Computed values

SOGGA predicts that NiRhTe (space group F-43m) has a unit cell volume of 204.8 Å³ and a number of formula units Z of 4. r2SCAN+rVV10 gives chalcopyrite magnesium silicon arsenide (space group I-42d) a cell volume V of 371.1 Å³ and a number of formula units Z of 4. vdW-DF-cx predicts that Cd2Hg3SSeTe3 (space group Cm) has a cell volume V of 619.1 Å³, a number of atoms in the cell of 20 and a volume per atom of 30.95 Å³. AM05 gives CoRhAg<sub>2</sub>Te<sub>8</sub> (space group C2/m) a unit-cell volume (Z = 2) of 596.6 Å³.